We ran DD-RSH-CAM with spin-orbit coupling on monoclinic Bi2O3 and found that its calculated E_g^dir − E_g (DD-RSH-CAM) is 0.18 eV. We ran r2SCAN+U on YW2MoO8 [P2/c] and found that its energy above hull (E_hull) is 63 meV atom⁻¹ and its crystallographic density D_x is 7.66 g/cm3. When Tl3InGa2I6 [C2/m] is calculated with r2SCAN+rVV10, the 6s-projected electron count per Tl site in the occupied bands is 2.0, the normalized first moment of the occupied Tl 6s projected density of states about the VBM is -4.84 eV, the 6p-projected electron count per Tl site in the occupied bands is 1.0, the 5s-projected electron count per In site in the occupied bands is 1.9, the normalized first moment of the occupied In 5s projected density of states about the VBM is -2.98 eV and the 5p-projected electron count per In site in the occupied bands is 1.0. When Ba3Zr2S7 [I4/mmm] is calculated with r2SCAN+rVV10, the principal component of the electric field gradient at the zirconium site is -1.27 ×10²¹ V/m², the Zr-site field-gradient asymmetry parameter is 0.00, the modulus of the zirconium nuclear quadrupole coupling e²Qq/h is 5.39 MHz and the highest Zr NQR frequency is 1.62 MHz. We ran r2SCAN+rVV10 on Tl3YNp2Se6 [C2/m] and found that its 6s-projected electron count per Tl site in the occupied bands is 1.9, its normalized first moment of the occupied Tl 6s projected density of states about the VBM is -5.23 eV, its 6p-projected electron count per Tl site in the occupied bands is 0.9, its 4d-projected electron count per Y site in the occupied bands is 1.8, its 6d-projected electron count per Np site in the occupied bands is 1.9 and its 5f-projected electron count per Np site in the occupied bands is 4.2. We ran r²SCAN on ZrNi2In5 [I4/mmm] and found that its modulus of the nickel nuclear quadrupole coupling e²Qq/h is 0.289 MHz and its highest Ni NQR frequency is 0.145 MHz. We ran r²SCAN on BaCoIrAs2 [I-4m2] and found that its principal component of the electric field gradient at the arsenic site is -1.15 ×10²¹ V/m², its As-site field-gradient asymmetry parameter is 0.72, its modulus of the arsenic nuclear quadrupole coupling e²Qq/h is 8.64 MHz and its highest As NQR frequency is 4.67 MHz. We ran r²SCAN on InTaSe2 [P-6m2] and found that its occupied Se 4p band center relative to the Fermi level is -3.58 eV. When CsMnUS4 [P21/m] is calculated with r2SCAN+rVV10, the calculated E_gap is 0.0 eV. When Ge_As in GeAs2O4 [P21/c] (4e Wyckoff site, (x, y, z) = (0.27, 0.59, 0.71)) is calculated with HSE (remark: further charges may be stable), the (0/-1) level relative to the valence band maximum is 0.78 eV and the (0/-1) level's depth below the conduction band minimum is 3.21 eV. When Zn_S in Zn3P2S8 [P-4n2] (Wyckoff 8i, x = 0.02, y = 0.75, z = 0.86, growth conditions giving the defect its lowest formation energy) is calculated with r2SCAN with HSE06 band edges, the ΔH_f (E_F = E_VBM + E_g/2) is 3.46 eV. We ran r²SCAN on Mo2AsP3 [Cm] and found that its ⟨V_Bader⟩(Mo) is 13.5 Å3, its ⟨V_Bader⟩(As) is 17.5 Å3 and its ⟨V_Bader⟩(P) is 15.8 Å3. When ZrIrBi [F-43m] is calculated with HSE06 with spin–orbit coupling, the electrical conductivity per relaxation time σ/τ of the undoped material at 600 K is 0.0019 ×10¹⁸ per Ω m s and the electrical conductivity per relaxation time σ/τ of the undoped material at 900 K is 0.042 ×10¹⁸ per Ω m s. When CoZn4 [I4/m] is calculated with r2SCAN with spin–orbit coupling, the spin magnetization is 0.18 T. We ran r2SCAN+rVV10 on the (011) surface of C9H10AgNO2 [P21] (ending in half a plane of H over H, from the bulk band edges) and found that its valence band maximum below the vacuum level is 5.2 eV. When I-42d ZnSnSb2(110) on P-4m2 CdZnTe2(112) [zincblende (110)], fit 2 is calculated with r2SCAN+rVV10 with dielectric-dependent hybrid r2SCAN band edges (remark: not checked against measurements), the E_v(ZnSnSb2) - E_v(CdZnTe2) is 0.88 eV and the E_c(ZnSnSb2) - E_c(CdZnTe2) is -0.61 eV.